Formula	Symmetry	Case	Theory	Remark	Result	measured
Cs2NaGdH2F4	P-3m1	-	r2SCAN+U ΔSCF, scaled to measurement	-	estimated E<sub>abs</sub> (Ce³⁺, lowest 4f→5d) 2.21 eV	-
VO2	C2/m	-	r2SCAN+U	-	Curie temperature 148 K; T<sub>MF</sub> 204 K; θ<sub>CW</sub> 204 K; spin-wave bandwidth 166 meV; stiffness constant D in the magnon dispersion E = Dq² 195 meV Å²; micromagnetic exchange stiffness 2.4 pJ/m	VO2 (P42/mnm): Curie-Weiss temperature = -629 K (fit above the metal-insulator transition)
bismuth sulfobromide	P2<sub>1</sub>/m	-1.6% biaxial strain in the (100) plane	rVV10	-	lowest zone-center optical phonon frequency (negative if imaginary) 39.08 1/cm	-
WTeSe/MoSeS heterobilayer	-	-	r2SCAN+rVV10	-	binding energy between the layers 17.59 meV Å⁻²; vdW gap width 3.431 Å; interface dipole (ID) -0.072 eV	-
dolomite-type barium titanium borate	-	-	r2SCAN	-	average net Bader charge per Ba atom 1.69 e; average net Bader charge per Ti atom 2.44 e; average net Bader charge per B atom 2.41 e; average net Bader charge per O atom -1.49 e	-
EuNi<sub>6</sub>S<sub>8</sub>	R-3	-	r2SCAN	-	free-carrier plasma frequency 0.97 eV; RMS Fermi velocity 1.22 ×10⁵ m/s; product of electrical resistivity ρ and carrier mean free path λ 71.8 ×10⁻¹⁶ Ω m²; lowest free-carrier plasma energy 0.90 eV; maximum Drude plasma frequency 1.10 eV; product of bulk resistivity and mean free path (ρ<sub>0λ</sub>) along the optimal axis 61.5 ×10⁻¹⁶ Ω m²	-
NaSbSe<sub>2</sub>	R-3m	-	r2SCAN+rVV10	-	shear modulus of elasticity 26 GPa; modulus of elasticity 65 GPa	-
Na<sub>2</sub>BaPbBr<sub>6</sub>	R3	-	r2SCAN+rVV10	-	EFG tensor eigenvalue V<sub>zz</sub> for Ba 4.55 ×10²¹ V/m²; η<sub>Q</sub>(Ba) 0.00; magnitude of the Ba quadrupole coupling constant 25.9 MHz; frequency of the uppermost Ba NQR line 13.0 MHz; EFG tensor eigenvalue V<sub>zz</sub> for Pb 1.74 ×10²¹ V/m²; η<sub>Q</sub>(Pb) 0.00	-
rhombohedral B4C	R-3m	at 300 K	r2SCAN	-	median phonon mean free path for heat conduction 350 nm; median heat-carrier speed 8.0 km s⁻¹; median phonon scattering time for heat-carrying modes 41 ps	-
WVS2Te2	P-6m2	spins ferromagnetic	LDA	doubtful: it includes the strain energy of another functional's geometry	ΔE<sub>f</sub> -0.50 eV/atom	-
(011) weberite-type Ag<sub>2</sub>NiGaF<sub>7</sub> surface	-	terminated by F over 2 F, Ni<sub>2</sub>Ga (out of AgNi<sub>2</sub>Ga) and 2 F, from the bulk band edges	r2SCAN+U	-	CBM depth below vacuum 4.58 eV	-
MnRh<sub>2</sub>Se<sub>4</sub>	C2/m	-	PBEsol	-	density of states N(E) averaged over approximately E<sub>F</sub> ± 0.2 eV 0.535 states/eV per atom; spin polarization around the Fermi energy -21.88 %; maximum spin magnetic moment on a single atom 3.652 μ_B	-
Ba<sub>3</sub>Hf<sub>2</sub>O<sub>7</sub>	I4/mmm	potassium on the barium site (K<sub>Ba</sub>), site 4e at 0 0 0.19, in the growth that favours it most	r2SCAN with HSE06 band edges	-	energy of formation for net charge 0 with the electron chemical potential at the VBM 1.08 eV; energy of formation for net charge -1 with the electron chemical potential at the VBM 1.87 eV	-
CdY<sub>2</sub>Ag	P4/mmm	-	HSE06	-	lowest zone-center optical phonon frequency (negative if imaginary) 73.21 1/cm	-
Sc<sub>4</sub>V<sub>2</sub>Al<sub>3</sub>C<sub>3</sub>	C2/c	-	r2SCAN	-	Sc 3d PDOS at E<sub>F</sub> (states/eV/Sc atom) 0.58; V 3d PDOS at E<sub>F</sub> (states/eV/V atom) 0.93; Al 3p PDOS at E<sub>F</sub> (states/eV/Al atom) 0.33; C 2p PDOS at E<sub>F</sub> (states/eV/C atom) 0.10	-
CaPtGeO<sub>6</sub>	P-31c	-	r2SCAN+SOC	-	magnetic anisotropy constant K -3.27 MJ/m³; MCA energy -2.3 meV per magnetic atom	-
Nb<sub>2</sub>NiRuSn<sub>2</sub>	I-42d	-	r2SCAN	signs depend on the cell's orientation	piezoelectric constant e<sub>14</sub> 1.12 C/m²; piezoelectric constant e<sub>36</sub> 1.16 C/m²	-
ZrPdSn	F-43m	-	r2SCAN	-	bandgap pressure coefficient α<sub>P</sub> 5.9 meV/GPa; calculated dE_g/d ln V -0.76 eV; calculated V(∂E<sub>g</sub>^dir/∂V) -0.32 eV; bulk modulus B 129 GPa	-
Sr<sub>2</sub>Cu<sub>3</sub>O<sub>4</sub>I<sub>2</sub>	I4/mmm	-	r2SCAN	-	volume per atom 20.1 Å^3/atom	-
Mg<sub>2</sub>ZnBi<sub>2</sub>	P3m1	-	r2SCAN+rVV10	-	shear modulus of elasticity 16.8 GPa; modulus of elasticity 44.7 GPa; Poisson's ratio (μ) 0.33; calculated density 6.76 g/cm3; bulk modulus B 44.2 GPa; universal anisotropy index (5G_V/G<sub>R</sub> + K<sub>V</sub>/K<sub>R</sub> − 6) 0.70	-
Gd3NbO7	P-1	(010) surface, ending in half a plane of O over 2 O, O, Gd2Nb2, O, 2 O, 2 O and 2 O, from the bulk band edges	HSE06	-	surface ionization energy 7.33 eV	-
(100) Pt<sub>2</sub>Cu surface	Cmcm	3.8 Å film	r2SCAN+SOC	-	density of states N(E) averaged over approximately E<sub>F</sub> ± 0.2 eV 1.203 states/eV per atom	-
TiNb<sub>2</sub>Sn	P4<sub>2</sub>/mmc	-	r2SCAN	-	a 5.244 Å; c-axis lattice parameter 5.357 Å	-
KMn<sub>2</sub>O<sub>4</sub>	P-1	-	r2SCAN+U	-	K/G 1.86; speed of sound (longitudinal) 6.22 km s⁻¹; S-wave velocity V<sub>S</sub> 3.48 km s⁻¹; average sound velocity 3.88 km s⁻¹; characteristic Debye temperature Θ 485 K; minimum lattice thermal conductivity κ<sub>min</sub> 1.3 W m⁻¹ K⁻¹	-